Calculated properties

Q: What does r2SCAN give for Rb4(O2)3 (P1)?
A: The formation energy is -1.02 eV/atom.
As measured, Rb2O3 (I-43d) has a formation enthalpy of -527 kJ/mol (298.15 K).

Q: What does r2SCAN give for rhombohedral indium tin oxide (In15SnO24) (R-3, no. 148)?
A: The electrons per atom (filled shells, Sn 5p) is 0.9, the band centre from the Fermi level (filled shells, Sn 5p) is -6.62 eV, the electrons per atom (filled shells, O 2p) is 4.9 and the band centre from the Fermi level (filled shells, O 2p) is -5.15 eV.

Q: What does r2SCAN+rVV10 give for rhombohedral potassium cerium plutonium sulfide (K3Ce3PuS8) (R-3m, no. 166)?
A: The electrons per atom (filled shells, K 3p) is 6.0, the band centre from the Fermi level (filled shells, K 3p) is -13.99 eV, the electrons per atom (filled shells, Ce 5d) is 1.8, the electrons per atom (filled shells, Ce 4f) is 1.1, the band centre from the Fermi level (filled shells, Ce 4f) is -0.60 eV and the electrons per atom (filled shells, Pu 6d) is 2.1.

Q: What does r2SCAN give for tetragonal Ta-W-Pt compound Ta5W4Pt (P4/mmm, no. 123)?
A: The absorption of a small sphere in water (400 to 700 nm) is 13 μm²/μm³ and the absorption of a small sphere in water (700 to 1350 nm) is 3.8 μm²/μm³.